Calculated properties

compound, symmetry, functional, result
Cs2MgSnS4, I-4, r2SCAN+rVV10, Vzz(Mg) 1.66 ×10²¹ V/m²; EFG asymmetry parameter η at the Mg site 0.00; unsigned quadrupole coupling constant (QCC) of Mg 7.98 MHz; highest nuclear quadrupole resonance frequency of magnesium 2.39 MHz; Vzz(Sn) 5.61 ×10²¹ V/m²; EFG asymmetry parameter η at the Sn site 0.00
triclinic Mn-Al compound Mn2Al13, No. 2, r2SCAN meta-GGA, Vzz(Mn) -1.07 ×10²¹ V/m²; EFG asymmetry parameter η at the Mn site 0.71; unsigned quadrupole coupling constant (QCC) of Mn 8.56 MHz; highest nuclear quadrupole resonance frequency of manganese 2.38 MHz
Y3Ni2Zn, P4/mmm, r2SCAN meta-GGA, Vzz(Ni) 0.24 ×10²¹ V/m²; EFG asymmetry parameter η at the Ni site 0.00; unsigned quadrupole coupling constant (QCC) of Ni 0.948 MHz; highest nuclear quadrupole resonance frequency of nickel 0.474 MHz; Vzz(Zn) 0.75 ×10²¹ V/m²; EFG asymmetry parameter η at the Zn site 0.00
hexagonal Ba-Mg-Ga compound BaMgGa, No. 189, r2SCAN meta-GGA, Vzz(Ba) -4.80 ×10²¹ V/m²; EFG asymmetry parameter η at the Ba site 0.26; unsigned quadrupole coupling constant (QCC) of Ba 27.4 MHz; highest nuclear quadrupole resonance frequency of barium 13.8 MHz; Vzz(Mg) 0.10 ×10²¹ V/m²; EFG asymmetry parameter η at the Mg site 0.03
monoclinic rubidium copper mercury fluoride (Rb3CuHg2F9), No. 12, r2SCAN+U, Vzz(Cu) -24.7 ×10²¹ V/m²; EFG asymmetry parameter η at the Cu site 0.01; unsigned quadrupole coupling constant (QCC) of Cu 132 MHz; highest nuclear quadrupole resonance frequency of copper 65.8 MHz
orthorhombic cesium yttrium zinc telluride (CsYZnTe3), No. 63, r2SCAN+rVV10, Vzz(Cs) 3.57 ×10²¹ V/m²; EFG asymmetry parameter η at the Cs site 0.42; unsigned quadrupole coupling constant (QCC) of Cs 0.296 MHz; highest nuclear quadrupole resonance frequency of cesium 0.062 MHz; Vzz(Y) 2.89 ×10²¹ V/m²; EFG asymmetry parameter η at the Y site 0.26
trigonal potassium sodium tin fluoride (KNaSnF6), No. 149, r2SCAN meta-GGA, Vzz(K) -0.34 ×10²¹ V/m²; EFG asymmetry parameter η at the K site 0.00; unsigned quadrupole coupling constant (QCC) of K 0.489 MHz; highest nuclear quadrupole resonance frequency of potassium 0.245 MHz; Vzz(Na) 0.58 ×10²¹ V/m²; EFG asymmetry parameter η at the Na site 0.00
MnRhCuAu, I-4m2, r2SCAN meta-GGA, Vzz(Cu) -1.69 ×10²¹ V/m²; EFG asymmetry parameter η at the Cu site 0.16; unsigned quadrupole coupling constant (QCC) of Cu 8.97 MHz; highest nuclear quadrupole resonance frequency of copper 4.50 MHz